DFT results

With DFT (r2SCAN), we obtain for orthorhombic N6Sr (space group Fddd) (temperature: 100) a lattice thermal conductivity along the c axis at 100 K (BTE, r2SCAN) of 5.72 W/m·K.